| formula | space group | method | result |
|---|---|---|---|
| CsGaSe2 | C2/c | r2SCAN | volume of the conventional unit cell (16 atoms) 559.8 Å³ |
| trigonal MgPbZnSe<sub>3</sub> | P3m1 | PBEsol+D3(BJ) | volume of the conventional unit cell 162.6 Å³; number of atoms in the cell 6 |
| 1T-Sc<sub>2</sub>CCl<sub>2</sub> | P-3m1 | r2SCAN+rVV10 | volume of the conventional unit cell (Z = 1) 90.15 Å³ |
| rocksalt CuO | - | LDA | volume of the conventional unit cell (8 atoms) 71.37 Å³; volume per atom 8.921 Å³ |
| monoclinic NbWCo<sub>3</sub> | Cc | PET-OMat-S (machine-learned potential) | volume of the conventional unit cell (Z = 4) 261.9 Å³; volume per atom 13.09 Å³ |
| Ba3CaSn2O9 | P-3m1 | MACE-MPA-0 (machine-learned potential) | volume of the conventional unit cell (15 atoms) 236.5 Å³ |
| cubic BaSrLuAsO<sub>6</sub> | F-43m | LDA | volume of the conventional unit cell 507.5 Å³; number of formula units Z 4 |
| tetragonal ordered Cd<sub>0.6</sub>Zn<sub>0.4</sub>Te | I-4m2 | HSE06 | volume of the conventional unit cell (20 atoms) 654.2 Å³ |
| trigonal ScGe<sub>2</sub>SbTe<sub>5</sub> | P3m1 | LDA | volume of the conventional unit cell (9 atoms) 252.1 Å³; volume per atom 28.01 Å³ |
| triclinic Bi<sub>2</sub>Hg<sub>3</sub>OF<sub>10</sub> | P1 | r2SCAN+rVV10 | volume of the conventional unit cell (Z = 1) 225.8 Å³ |
| Cd2Zn5S5Se2 | R3m | r2SCAN | volume of the conventional unit cell (hexagonal axes) 926.5 Å³; number of formula units Z 3; volume per atom 22.06 Å³ |
| monoclinic LiSrCa<sub>3</sub>GaAs<sub>4</sub> | Cm | PET-OMat-S (machine-learned potential) | volume of the conventional unit cell (Z = 2) 508.5 Å³ |